Rb2KOsO4 [I4/mmm] was studied in r2SCAN shifted to the HSE06 gap, where its long-wavelength refractive index equals 1.90, its clamped-ion dielectric permittivity ε(∞) equals 3.61, its real refractive index (589 nm) equals 1.97, its long-wavelength Δn equals 0.319, its Δn(589 nm) equals 0.380 and its E_onset (direct absorption, α = 1/μm) equals 2.74 eV.

N on O's site in SrWO4 [P4/nbm] was studied in r2SCAN with HSE06 band edges (remark: further charges may be stable), where its unpaired electron count at charge +3 equals 2, its unpaired electron count at charge +2 equals 1, its unpaired electron count at charge +1 equals 0.00, its unpaired electron count at charge 0 equals 1 and its unpaired electron count at charge -1 equals 0.00.

Within hybrid DFT (HSE06), the (Ta_Hf–La_Hf) defect complex in HfZrO4 [Pc] (long-range-ordered alloy) (remark: the host may rearrange around La_Hf–Ta_Hf(+2); the host may rearrange around La_Hf(+1)) is found to have a binding energy of the complex (energy released on pairing) for La_Hf⁺¹ + Ta_Hf⁺¹ -> (La_Hf–Ta_Hf)⁺² of -0.04 eV.

Within HSEsol, Mn2Se3 [R-3] is found to have a calculated band gap E_g of 0.00 eV.

AgIn5S8 [P-42m] was studied in DFT (r2SCAN), where its ΔE_f equals -0.70 eV/atom.

CrSeS [P6_3mc] was studied in r2SCAN+rVV10, where its V_zz(Cr) equals -4.42 ×10²¹ V/m², its electric field gradient asymmetry η at the chromium nucleus equals 0.77, its Cr quadrupolar coupling magnitude equals 16.0 MHz, its max. NQR freq. (Cr) equals 8.76 MHz, its V_zz(Se) equals -13.8 ×10²¹ V/m² and its electric field gradient asymmetry η at the selenium nucleus equals 0.14.

Pd2TiTe6 [C2/m] was studied in r2SCAN+rVV10, where its mean atomic volume equals 27.2 Å³ per atom.

Within hybrid DFT (HSE06), EuF2 [Fm-3m] is found to have a polycrystalline shear modulus G of 32.2 GPa, an isotropic Young's modulus of 83.8 GPa, an aggregate Poisson's ratio of 0.299, a C11 of 119 GPa, a C12 of 45.0 GPa and a C13 of 45.0 GPa. In the lab, it shows a shear modulus of 30.79 GPa (fluorite, single crystal, 300 K, Hill average of single-crystal constants, ultrasonic pulse), a Poisson's ratio of 0.294 (fluorite, 300 K, Hill average, ultrasonic pulse), a C11 of 121.6 GPa (fluorite, single crystal, 77 K, ultrasonic) and a C12 of 50.1 GPa (fluorite, single crystal, 77 K, ultrasonic).

Within r2SCAN+rVV10, C6H8F5NS [P-1] is found to have an electron effective mass of 6.00 mₑ.

F-43m SiGe(110) on R-3 SbI3(01-12) was studied in r2SCAN+rVV10 with HSE06 band edges, where its band offset VBM(SiGe) − VBM(SbI3) equals 0.891 eV and its band offset CBM(SiGe) − CBM(SbI3) equals -0.290 eV.

Within DFT (r2SCAN), Sr4InGe3 [Pmm2] is found to have a germanium 4p occupation number per atom of 3.6 and a centre of gravity of the occupied Ge 4p states with respect to the Fermi energy of -1.96 eV.

Ca2Cu4GeAs3 [P-4m2] was studied in DFT (r2SCAN), where its shear modulus equals 32.5 GPa, its Young's modulus equals 86.8 GPa, its Poisson's coefficient ν equals 0.34, its crystal density equals 6.02 g cm⁻³, its bulk modulus under hydrostatic loading equals 87.7 GPa and its universal anisotropy index A^U equals 0.19.

BaY2O4 [Fd-3m] was studied in DFT (r2SCAN), where its energy above the hull (EAH) equals 31 meV/atom, its cohesive energy equals 6.65 eV/atom and its crystal density equals 5.10 g cm⁻³.

TiTa2Mn [P4/mmm] was studied in DFT (r2SCAN), where its bulk elastic modulus equals 191 GPa.

Within rVV10, an isolated sheet of YSiTe3 [P-31m] (thickness of 3 layers) is found to have a cleaving energy of 0.35 J m-2.

CoPt3Ni4 [Imm2] ((100) biaxial strain, ε = -1%) was studied in HISS, where its calculated band gap E_g equals 0.00 eV.